First-principles data

- PbS(111) on top of Cu3AsS4(010): r²SCAN+rVV10 ideal work of separation (W_sep) 0.284 J/m², minimum atom–atom distance between film and substrate 3.05 angstrom, interface dipole Δ -0.687 eV
- ScNi2(100) on top of Ba2ZrS4(001): r²SCAN+rVV10 (remark: this method failed a lab check: work of separation) ideal work of separation (W_sep) 1.96 J/m²
- O-terminated PdCoO2(0001) (delafossite type) with a Ru(0001) overlayer: r²SCAN+rVV10 separation work 3.75 J/m², Wad (capped at 2γ_metal) 3.75 J/m², θc 81 degrees, interfacial distance 1.99 angstrom
- Sn2S3(101) on top of cubic LaAlO3(110): r²SCAN+rVV10 ideal work of separation (W_sep) 0.339 J/m², minimum atom–atom distance between film and substrate 2.31 angstrom, interface dipole Δ 0.235 eV